Simulation summary

crystal  space group  system  theory  remark  result
monoclinic CdReO4Cl  C2/m, No. 12  -  r2SCAN meta-GGA  -  EFG tensor eigenvalue Vzz for Cl -10.2 ×10²¹ V/m²; Cl quadrupolar asymmetry parameter ηQ 0.31; magnitude of CQ(Cl) 20.2 MHz; maximum chlorine nuclear quadrupole resonance (NQR) frequency 10.2 MHz
KGaSi  P63/mmc  -  BEEF-vdW  -  conduction-band effective mass 0.34 m0
Ba2LaRuO6  R-3  Lu substituting for Ba, 1 in 6  WC  not the ground state; doubtful: it includes the strain energy of another functional's geometry  ΔE_sub -0.79 eV
MgTeO4  P2/c  -  r2SCAN meta-GGA  -  high-frequency dielectric constant ε∞ 3.60; vibrational part of the static dielectric constant 6.08; RI 1.90; birefringence δ 0.159; sub-gap reflectivity R 0.096; electronic part of the polarisability (αel) 7.32 Å³ per formula unit
monoclinic NiV4S8  C2/m, No. 12  (001) surface plane, S-terminated, with S and 2 V beneath, from the bulk band edges  r2SCAN meta-GGA  -  surface IP 6.07 eV
orthorhombic BaZnF4  Cmc21, No. 36  F-site O, under growth conditions most conducive to the defect, on the 4a site at (0, 0.47, 0.36)  r²SCAN with HSE06 band edges  -  E_form at the VBM (q = +1) 0.55 eV; E_form at the VBM (q = 0) 1.95 eV; E_form at the VBM (q = -1) 4.72 eV
trigonal CoNi3Cu2  P3m1, No. 156  -  r2SCAN meta-GGA  -  computed bandgap energy 0.00 eV
orthorhombic AlSiP3  Pnma, No. 62  -  r²SCAN + SOC  The undoped crystal's own electrons and holes change the coefficient by 10 μV/K or more up to 10¹⁸ per cm³ at 600 K and up to 10¹⁹ at 900 K, and the second set's often at heavier doping and lower temperature too. Those values hang on the gap, and on giving electrons and holes the same relaxation time. r2SCAN usually makes a gap too narrow. HSE06 gives these bands a gap of 0.87 eV  S_undoped(300 K) with DOS scattering -610 μV K⁻¹; S_undoped(600 K) with DOS scattering -321 μV K⁻¹; S_undoped(900 K) with DOS scattering -208 μV K⁻¹
a-Ta0.8Si0.2  -  -  r2SCAN meta-GGA  a learned potential made the glass  constant-volume specific heat (harmonic approximation, 100 K) 0.109 J/g·K; constant-volume specific heat (harmonic approximation, 150 K) 0.132 J/g·K; constant-volume specific heat (harmonic approximation, 200 K) 0.144 J/g·K; constant-volume specific heat (harmonic approximation, 250 K) 0.151 J/g·K; constant-volume specific heat (harmonic approximation, 300 K) 0.155 J/g·K; constant-volume specific heat (harmonic approximation, 400 K) 0.159 J/g·K
hexagonal Zr2N2Se  P63/mmc, No. 194  -  r2SCAN meta-GGA  -  r2SCAN phonon thermal conductivity in the a direction at 300 K from Boltzmann transport theory 21.40 W/m-K; component of the lattice thermal conductivity tensor along b at 300 K (DFT-r2SCAN, BTE) 21.40 W/m-K; lattice thermal conductivity along [001] at 300 K obtained by solving the BTE with r2SCAN force constants 12.28 W/m-K; phonon mean free path at 50% cumulative lattice thermal conductivity at 300 K (BTE, r2SCAN) 43.6 nm; mean κ_lat at 300 K with no phonon–isotope scattering (r2SCAN phonon BTE) 20.33 W/m-K; r2SCAN BTE 4ph share of heat-carrying phonon scattering at T = 300 K 4.6 %
ordered In0.5Ga0.5Se  -  free-standing 2D crystal, bilayer, parallel stacking, Se over Se  rev-vdW-DF2  -  binding energy per unit area between the two layers 0.158 J/m2
orthorhombic MgHf2O5  Cmcm, No. 63  -  r2SCAN meta-GGA  -  hole Fröhlich polaron binding energy 281 meV; electron Fröhlich polaron binding energy 147 meV
monoclinic Rb3KAg2P2  Pm, No. 6  -  r²SCAN+rVV10  -  avg. Bader vol. (Rb) 28.2 Å3; avg. Bader vol. (K) 22.9 Å3; avg. Bader vol. (Ag) 28.7 Å3; avg. Bader vol. (P) 36.2 Å3
trigonal SiTe2(0001) grown on trigonal PtSe2(0001)  -  -  r²SCAN+rVV10  -  interfacial work of separation 0.333 J/m2; minimum distance across the interface d_min 3.72 Å; work function of SiTe2 minus that of PtSe2 -0.0283 eV
monoclinic Li2CrCl4  C2/m, No. 12  -  PBEsol+DMFT  -  maximum PM-phase persistent d-shell moment 3.950 μB; largest instantaneous d-electron local moment 4.001 μB
orthorhombic MgBeO2  Pna21, No. 33  Mg-site Tb, in the growth regime where the defect forms most readily  r²SCAN with HSE06 band edges  further charges may be stable  formation energy ΔEf with the Fermi level at the center of the bandgap 0.01 eV
rhombohedral CaCuF6  R-3m, No. 166  -  r2SCAN meta-GGA  -  magnetic moment per atom 0.12 μB/atom
tetragonal Ba2MgAu4Si3  P-4m2, No. 115  -  r2SCAN meta-GGA  -  ρ × λ (worst axis) 24.5 ×10⁻¹⁶ Ω m²
monoclinic BiSb3S6  P21/m, No. 11  -  r²SCAN + SOC  The undoped crystal's own electrons and holes change the coefficient by 10 μV/K or more up to 10¹⁹ per cm³ at 900 K, and the second set's often at heavier doping and lower temperature too. Those values hang on the gap, and on giving electrons and holes the same relaxation time. r2SCAN usually makes a gap too narrow. HSE06 gives these bands a gap of 1.24 eV  Seebeck coefficient along the most conductive principal axis at 600 K without doping -522 μV K⁻¹; Seebeck coefficient along the most conductive principal axis at 900 K without doping -331 μV K⁻¹; S (undoped, second-best conducting axis, 600 K) -441 μV K⁻¹; S (undoped, second-best conducting axis, 900 K) -258 μV K⁻¹; undoped Seebeck coefficient along the third-best conducting direction at 600 K -220 μV K⁻¹
tetragonal CdP2  I4122, No. 98  -  r²SCAN + SOC  The undoped crystal's own electrons and holes change the coefficient by 10 μV/K or more up to 10¹⁸ per cm³ at 900 K, and the second set's often at heavier doping and lower temperature too. Those values hang on the gap, and on giving electrons and holes the same relaxation time. r2SCAN usually makes a gap too narrow. HSE06 gives these bands a gap of 1.36 eV  intrinsic a-axis conductivity normalised by the relaxation time τ at 600 K 0.00021 ×10¹⁸ per Ω m s; intrinsic a-axis conductivity normalised by the relaxation time τ at 900 K 0.0095 ×10¹⁸ per Ω m s; relaxation-time-normalized electrical conductivity of the undoped crystal parallel to the c axis at 600 K 0.00082 ×10¹⁸ per Ω m s; relaxation-time-normalized electrical conductivity of the undoped crystal parallel to the c axis at 900 K 0.036 ×10¹⁸ per Ω m s
Li2HgPuCl8  P2/m  -  r²SCAN+rVV10  -  E above hull 40 meV/atom; cohesive energy Ec 3.29 eV/atom; ρ_calc 4.24 g/cm³; E_form (SOC) -1.784 eV/atom
CdxMg1−xTe (x = 0.5625)/InSb interface, strained to InSb (110)  -  -  HSE06 + SOC  this method failed a lab check: barrier for electrons  conduction-band edge of InSb above that of Cd0.5625Mg0.4375Te -0.803 eV
trigonal RbCaSbBr6  P312, No. 149  -  HSE06 hybrid DFT  -  computed Eg^dir 3.73 eV; computed E_gap with SO coupling 3.44 eV; computed direct band gap with SOC 3.44 eV
orthorhombic CsPtSn2  Cmcm, No. 63  -  r2SCAN meta-GGA  -  D(EF) with spin-orbit interaction 0.45 per eV per atom